DFT results

Q: What does hybrid DFT (HSE06) give for Ag3PTe4 (No. 31)?
A: The total spin moment is 0.00 μB per formula unit.

Task: estimate the PBEsol+SOC result for UMo6S8 (R-3) (remark: other calculations of this phase find no net moment).
Answer: total spin moment per formula unit 1.71 μB

Q: What does DFT (PBEsol) give for LiAl(CN2)2 (Pnnm)?
A: The total spin moment is 0.00 μB/formula unit.

Task: estimate the DFT (PBEsol) result for Na3NpO4 (No. 69) (remark: other calculations of this phase find no net moment).
Answer: net moment per formula unit 2.0 μB

Q: What does DFT (PBE) give for Fe4AlGeO8 (No. 216) (remark: another spin order may be lower)?
A: The net magnetic moment is 17.00 μB per formula unit.

Task: estimate the DFT (r2SCAN) result for Ba2Nb2O5 (No. 129).
Answer: total spin moment 0.00 μB per formula unit

Task: estimate the DFT (r2SCAN) result for Ti3TaC4 (No. 221).
Answer: net moment per formula unit 0.00 μB

Task: estimate the hybrid DFT (HSE06) result for HgCdTe2 (No. 160).
Answer: magnetic moment per formula unit 0.00 μB

Task: estimate the DFT (PBEsol) result for LuHf2N2 (No. 166).
Answer: magnetic moment per formula unit 0.00 μB

Task: estimate the DFT (PBEsol) result for A15 Nb3Pt (No. 223).
Answer: magnetic moment 0.00 μB per formula unit

Task: estimate the SCAN result for Gd2O2Se (No. 164) (remark: other calculations of this phase find no net moment).
Answer: total spin moment per formula unit 14.0 μB

Task: estimate the PBE+U result for Sr2NiAl6O12 (No. 148) (remark: another spin order may be lower).
Answer: total spin moment per formula unit 2.00 μB

Task: estimate the AM05 result for Mn7Co (No. 166) (remark: another spin order may be lower).
Answer: magnetic moment 9.29 μB per formula unit

Q: What does r2SCAN+rVV10 give for Tl3Pb2PuTe6 (No. 12)?
A: The magnetic moment is 0.00 μB/formula unit.

Q: What does r2SCAN+U+rVV10 give for Cs2CuCdCl6 (I4/mmm)?
A: The magnetic moment is 0.00 μB/formula unit.

Task: estimate the HSEsol result for Al4AsP3 (No. 121).
Answer: total spin moment 0.00 μB per formula unit